tetragonal BaMgO2 [P4/nmm, #129] was studied in DFT (r2SCAN), where its volume of the unit cell equals 120.4 Å³, its number of formula units Z equals 2 and its volume per atom equals 15.05 Å³.

Within PET-MAD-S 1.6 (machine-learned potential), rhombohedral CsKPt4Se6 [R3m, #160] is found to have a unit cell volume (hexagonal axes) of 992.7 Å³ and a number of atoms in the cell of 36.

rhombohedral ZrTaC2 [R-3m, #166] was studied in DFT (r2SCAN), where its unit-cell volume (hexagonal axes, 12 atoms) equals 143.8 Å³.

Within DFT (r2SCAN), monoclinic Mo4C [P21/c, #14] is found to have a cell volume (20 atoms) of 277.2 Å³.

Within MACE-MPA-0 (machine-learned potential), tetragonal Pb3SnSe4 [P4/mmm, #123] is found to have a cell volume V (Z = 1) of 236.7 Å³.

Within DFT (r2SCAN), cubic SrHfO3 [Pm-3m] is found to have a unit cell volume (Z = 1) of 69.85 Å³ and a volume per atom of 13.97 Å³.

Within DFT (r2SCAN), A15 niobium-tin is found to have a unit cell volume (Z = 2) of 149.2 Å³ and a volume per atom of 18.65 Å³.

Within DFT (r2SCAN), orthorhombic TiTa3Si2 [Fmm2, #42] is found to have a unit cell volume of 380.6 Å³, a number of formula units Z of 4 and a volume per atom of 15.86 Å³.

Within PET-OMat-S (machine-learned potential), monoclinic Na2LiCa6N3Se3 [C2/m, #12] is found to have a volume of the unit cell (30 atoms) of 606.5 Å³.

trigonal Lu2PbAt2 [P-3m1, #164] was studied in r2SCAN+rVV10, where its cell volume V equals 176.8 Å³ and its number of atoms in the cell equals 5.

Within EAM (force field), Cu2Al5 [C2/m] is found to have a unit cell volume of 216.4 Å³ and a number of atoms in the cell of 14.

Within r2SCAN+rVV10, monoclinic AgSnP2Se6 [C2, #5] is found to have a volume of the conventional unit cell of 505.0 Å³, a number of formula units Z of 2 and a volume per atom of 25.25 Å³.

Within DFT-PBEsol, tetragonal Ru3AgCu2 [P4/mmm, #123] is found to have a cell volume of 80.14 Å³, a number of atoms in the cell of 6 and a volume per atom of 13.36 Å³.

Within MACE-MPA-0 (machine-learned potential), hexagonal Ag4Bi3Sb [P-6m2, #187] is found to have a volume of the unit cell of 207.5 Å³ and a number of atoms in the cell of 8.

Within r2SCAN+rVV10, monoclinic SbSe2 [C2/m, #12] is found to have a cell volume (24 atoms) of 658.6 Å³ and a volume per atom of 27.44 Å³.

Within DFT (r2SCAN), rhombohedral CuGa2Si2 [R-3m, #166] is found to have a unit cell volume (hexagonal axes) of 241.2 Å³ and a number of formula units Z of 3.